First-principles data

HSE06 gives the point defect Cr_{Al} in a-Al₂₅Si₁₂.₅O₆₂.₅ (remark: this method failed its lab check; a learned potential made the glass; HSE06 spreads holes too much in silica) a standard deviation of the (+2/+1) charge transition level above the VBM across sites of 0.46 eV, a standard deviation of the (+1/0) charge transition level above the VBM across sites of 0.50 eV and a standard deviation of the (0/-1) charge transition level above the VBM across sites of 0.44 eV.